Computed values

Calculations on NiCuO2 (I4_122) with r2SCAN+rVV10 yield a unit cell volume of 161.2 Å³, a number of formula units Z of 4 and a volume per atom of 10.08 Å³. Calculations on Tl2PbVO4 (Pnma) with r2SCAN+U yield a volume of the conventional unit cell (32 atoms) of 663.7 Å³. With r2SCAN, we obtain for MoWO6 (P3m1) a unit cell volume of 366.5 Å³ and a number of formula units Z of 3. With PBEsol, we obtain for IrTi2Ge2 (P4/mnc) a volume of the conventional unit cell (20 atoms) of 300.0 Å³. With optPBE-vdW, we obtain for PbSnBe2P4 (I-4) a unit cell volume of 334.9 Å³ and a number of atoms in the cell of 16. With r2SCAN, we obtain for Ga2(SeO3)3 (P63/m) a cell volume of 494.8 Å³ and a number of formula units Z of 2. With PBE, we obtain for Si2CGe (P-4m2) a cell volume V (Z = 1) of 61.75 Å³. With optB88-vdW, we obtain for SnTiBa2O6 (Fm-3m) a volume of the conventional unit cell of 554.7 Å³ and a number of atoms in the cell of 40.